{"compound": "monoclinic OsSc4Cl4", "space_group": "C2/c, #15", "method": "HSE06 + spin-orbit coupling", "intrinsic charge-carrier density (n_i, 600 K) [cm^-3]": 3.4e+15, "intrinsic charge-carrier density (n_i, 900 K) [cm^-3]": 3.9e+17}
{"compound": "rhombohedral mercury titanate", "space_group": "R-3c, #167", "method": "r2SCAN + spin-orbit coupling", "intrinsic charge-carrier density (n_i, 900 K) [cm^-3]": 2.7e+15}
{"compound": "rhombohedral Sb4Se3", "space_group": "R-3m, #166", "method": "HSE06 + spin-orbit coupling", "intrinsic charge-carrier density (n_i, 300 K) [cm^-3]": 1.4e+20, "intrinsic charge-carrier density (n_i, 600 K) [cm^-3]": 1.5e+20, "intrinsic charge-carrier density (n_i, 900 K) [cm^-3]": 1.8e+20}
{"compound": "tetragonal Sr5Sb3F", "space_group": "I4/mcm, #140", "method": "HSE06 + spin-orbit coupling", "intrinsic charge-carrier density (n_i, 600 K) [cm^-3]": 2.9e+15, "intrinsic charge-carrier density (n_i, 900 K) [cm^-3]": 1.5e+17}
{"compound": "chalcopyrite copper indium disulfide", "space_group": "I-42d, #122", "method": "HSE06 + spin-orbit coupling", "intrinsic charge-carrier density (n_i, 900 K) [cm^-3]": 2.8e+16}
{"compound": "Ag3VSe2S2", "space_group": "Cmm2", "method": "r2SCAN + spin-orbit coupling", "remark": "The undoped crystal's own electrons and holes change the coefficient by 10 μV/K or more up to 10¹⁸ per cm³ at 600 K and up to 10¹⁹ at 900 K, and the second set's often at heavier doping and lower temperature too. Those values hang on the gap, and on giving electrons and holes the same relaxation time. r2SCAN usually makes a gap too narrow. HSE06 gives these bands a gap of 1.57 eV", "intrinsic charge-carrier density (n_i, 600 K) [cm^-3]": 2.7e+17, "intrinsic charge-carrier density (n_i, 900 K) [cm^-3]": 6.6e+18}
{"compound": "monoclinic Sn2Cd2Sb3P", "space_group": "C2, #5", "method": "HSE06 + spin-orbit coupling", "intrinsic charge-carrier density (n_i, 300 K) [cm^-3]": 5.6e+15, "intrinsic charge-carrier density (n_i, 600 K) [cm^-3]": 2.5e+17, "intrinsic charge-carrier density (n_i, 900 K) [cm^-3]": 1.3e+18}
{"compound": "trigonal Cd5TeSe4", "space_group": "P3m1, #156", "method": "HSE06 + spin-orbit coupling", "intrinsic charge-carrier density (n_i, 300 K) [cm^-3]": 3.4e+13, "intrinsic charge-carrier density (n_i, 600 K) [cm^-3]": 2.6e+16, "intrinsic charge-carrier density (n_i, 900 K) [cm^-3]": 3.1e+17}
{"compound": "tetragonal InMg2AgSe4", "space_group": "I-42m, #121", "method": "r2SCAN + spin-orbit coupling", "intrinsic charge-carrier density (n_i, 900 K) [cm^-3]": 1.8e+15}
{"compound": "Ba5Sb4", "space_group": "Cmce", "method": "HSE06 + spin-orbit coupling", "intrinsic charge-carrier density (n_i, 600 K) [cm^-3]": 2.6e+17, "intrinsic charge-carrier density (n_i, 900 K) [cm^-3]": 4.5e+18}
{"compound": "orthorhombic Ag2SrGeSe4", "space_group": "I222, #23", "method": "r2SCAN + spin-orbit coupling", "remark": "The undoped crystal's own electrons and holes change the coefficient by 10 μV/K or more up to 10¹⁹ per cm³ at 600 K and up to 10¹⁹ at 900 K, and the second set's often at heavier doping and lower temperature too. Those values hang on the gap, and on giving electrons and holes the same relaxation time. r2SCAN usually makes a gap too narrow. HSE06 gives these bands a gap of 0.73 eV", "intrinsic charge-carrier density (n_i, 300 K) [cm^-3]": 3.9e+16, "intrinsic charge-carrier density (n_i, 600 K) [cm^-3]": 1.6e+18, "intrinsic charge-carrier density (n_i, 900 K) [cm^-3]": 7.5e+18}
{"compound": "monoclinic GaZnAgSe3", "space_group": "Cm, #8", "method": "HSE06 + spin-orbit coupling", "intrinsic charge-carrier density (n_i, 900 K) [cm^-3]": 3e+16}
{"compound": "trigonal Cd7MgO8", "space_group": "P3m1, #156", "method": "HSE06 + spin-orbit coupling", "intrinsic charge-carrier density (n_i, 900 K) [cm^-3]": 9e+15}